DFT results

Y2H2BrI3 in No. 156, point defect V(Y)[0] (site 1 of 2), 32-atom supercell, referenced to the pure elements by PET-OMat-S (machine-learned potential) (remark: doubtful: it includes the strain energy of another functional's geometry) → formation enthalpy 8.1 eV
intermetallic V3Pd2 in No. 139, point defect C(i)[0], 25-atom supercell, referenced to the pure elements by PBEsol → formation enthalpy -0.1 eV
nickel gold antimonide (NiAu2Sb6) in No. 162, point defect V(Au)[0], 27-atom supercell, referenced to the pure elements by HSE06 (remark: doubtful: it includes the strain energy of another functional's geometry) → formation enthalpy 0.8 eV
indium aluminum antimonide (InAl4Sb5) in No. 44, point defect V(Sb)[0], 2b lattice site, (x, y, z) = (0, 0.5, 0.22), Sb-rich chemical potential limit by r2SCAN+rVV10 → formation enthalpy 3.0 eV
Ta2NbWCo8 in P3m1, neutral Co vacancy (site 1 of 4), 36-atom cell, from the pure elements by HSE06 (remark: doubtful: it includes the strain energy of another functional's geometry) → formation enthalpy 1.7 eV
strontium nitride (SrN) in No. 12, point defect V(Sr)[0], Sr-rich chemical potentials, position 4i, (x, y, z) = (0.35, 0, 0.11) by r2SCAN → formation enthalpy 3.5 eV
niobium germanide (NbGe2) in No. 181, point defect Ge(Nb)[0], 27-atom simulation cell, Ge-rich chemical potentials by vdW-DF3-opt1 (remark: doubtful: it includes the strain energy of another functional's geometry) → formation enthalpy 2.3 eV
Si7C2Ge5 in No. 5, point defect C(Ge)[0] (site 3 of 3), 56-atom supercell, referenced to the pure elements by PBEsol → formation enthalpy 1.7 eV
magnesium palladium oxide (MgPd3O6) in No. 65, point defect V(Mg)[0], 40-atom supercell, referenced to the pure elements by LDA (remark: doubtful: it includes the strain energy of another functional's geometry) → formation enthalpy 8.1 eV
strontium aluminum bismuth oxide (Sr2AlBiO6) in No. 14, point defect V(O)[0] (site 3 of 3), 40-atom supercell, referenced to the pure elements by HSE06 → formation enthalpy 1.8 eV
TaMo4CN4 in P3m1, neutral Mo vacancy (site 4 of 4), 40-atom cell, from the pure elements by PBEsol → formation enthalpy 3.6 eV
rubidium bismuth fluoride (Rb3BiF6) in No. 146, point defect V(Rb)[0] (site 1 of 3), 30-atom supercell, referenced to the pure elements by r2SCAN+rVV10 → formation enthalpy 4.9 eV